Calculated properties

- wurtzite MgTe: r2SCAN+rVV10 cell volume V 133.7 Å³, number of atoms in the cell 4, volume per atom 33.42 Å³
- La2Mg5Ag5 (Pmmm): r²SCAN cell volume V (Z = 1) 271.1 Å³, volume per atom 22.59 Å³
- lithium tin selenide Li4Sn3Se8 (C2/m): r²SCAN cell volume (30 atoms) 673.2 Å³
- FrAg3S2 (C2/m): PBEsol cell volume 372.2 Å³, number of atoms in the cell 12
- NaLiTa2O6 (R3): MACE-MPA-0 (machine-learned potential) unit-cell volume (hexagonal axes) 351.5 Å³, number of atoms in the cell 30
- tetragonal perovskite O3PbV: r2SCAN+U conventional cell volume (Z = 1) 68.50 Å³
- ordered Zr0.5Ti0.5O2 (P-4m2): PBE volume of the unit cell (6 atoms) 64.84 Å³, volume per atom 10.81 Å³
- Ga6P3SbAs2 (Cm): PBEsol volume of the unit cell 532.9 Å³, number of atoms in the cell 24